DFT results

Formula  Symmetry  Theory  Remark  Result
TaZr2C3  P-6m2  SevenNet-l3i5 (machine-learned potential)  -  volume of the unit cell 178.1 Å³; number of atoms in the cell 12
CdZnO2  R3m  r2SCAN meta-GGA  -  conventional cell volume (hexagonal axes) 166.6 Å³; number of formula units Z 3; volume per atom 13.89 Å³
PtAl  C2/m  MS-PBEl  -  unit cell volume (8 atoms) 116.3 Å³
sphalerite-type cadmium(II) selenide  -  optB88-vdW  -  unit cell volume 237.1 Å³; number of atoms in the cell 8
V3CrC4  Pm-3m  r2SCAN meta-GGA  -  unit cell volume (8 atoms) 71.36 Å³; volume per atom 8.920 Å³
Pb2SeTe  R-3m  TPSS  -  unit cell volume (hexagonal axes) 769.3 Å³; number of formula units Z 6
MgTiRh6B  F-43m  DFT (PBEsol)  -  cell volume (Z = 4) 478.8 Å³
Pb3CdS2Se2  R-3m  MACE-MPA-0 (machine-learned potential)  -  cell volume (hexagonal axes, Z = 3) 642.6 Å³
WMoO4  P-6m2  PBE+D3(BJ)  -  cell volume (6 atoms) 69.02 Å³
LiPbO(OH)  Pmn21  r2SCAN meta-GGA  -  volume of the unit cell 123.4 Å³; number of atoms in the cell 10
Pd2AuCu3  P4/mmm  PET-OMAD-S (machine-learned potential)  -  volume of the unit cell (6 atoms) 80.10 Å³; volume per atom 13.35 Å³
BaLaY4O8  Amm2  r2SCAN meta-GGA  -  unit cell volume (28 atoms) 427.0 Å³; volume per atom 15.25 Å³
B2 TiZn  -  DFT (PBEsol)  -  unit-cell volume (2 atoms) 29.79 Å³
GeSiO3  Pm-3m  DFT (PBEsol)  -  conventional cell volume 46.01 Å³; number of formula units Z 1
Bi14PdBr16  P-1  r²SCAN+rVV10  -  cell volume 1068 Å³; number of formula units Z 1
Cd3Hg5S6Se2  P3m1  r²SCAN+rVV10+SOC  -  conventional cell volume 416.3 Å³; number of atoms in the cell 16
Pt5Cu5B2  F-43m  r2SCAN meta-GGA  -  cell volume 1188 Å³; number of formula units Z 8
MgMnTeO6  P312  r²SCAN+U  -  volume of the unit cell 97.02 Å³; number of atoms in the cell 9; volume per atom 10.78 Å³
Bi2MgHfO6  P2_1/c  r2SCAN meta-GGA  -  unit cell volume 258.6 Å³; number of formula units Z 2; volume per atom 12.93 Å³
Ca2Pd4GaAl3  P-4m2  r2SCAN meta-GGA  -  conventional cell volume 188.9 Å³; number of atoms in the cell 10; volume per atom 18.89 Å³
SrPbSe2  P4/mmm  DFT-LDA  -  cell volume V 112.6 Å³; number of atoms in the cell 4
plutonium (Pu)  Fm-3m  OFR2  not the ground state  unit cell volume 82.99 Å³; number of atoms in the cell 4
FrGaF4  P-62m  r2SCAN meta-GGA  -  cell volume V (Z = 3) 319.3 Å³
spinel tritin tetranitride  -  rev-vdW-DF2  -  volume of the conventional unit cell 753.2 Å³; number of atoms in the cell 56
Ti7Pt2B10  Cmmm  DFT (PBE)  -  cell volume (38 atoms) 383.0 Å³
Ga3AlN3P  P3m1  DFT (PBEsol)  -  unit cell volume (Z = 1) 105.6 Å³
CrRu3  P-6m2  r²SCAN+rVV10  -  unit cell volume 51.83 Å³; number of atoms in the cell 4
DyMoB4  Pbam  r2SCAN meta-GGA  -  unit cell volume (Z = 4) 253.4 Å³; volume per atom 10.56 Å³
WSTe  P-6m2  rVV10  -  conventional cell volume (6 atoms) 133.5 Å³; volume per atom 22.25 Å³
CrVO3  R3c  r²SCAN+rVV10  not the ground state  cell volume (hexagonal axes, Z = 6) 297.8 Å³; volume per atom 9.926 Å³
VCr3B8  P6/mmm  r2SCAN meta-GGA  -  unit cell volume (Z = 1) 93.76 Å³
Li2PdIn  F-43m  DFT-LDA  -  unit cell volume (16 atoms) 240.8 Å³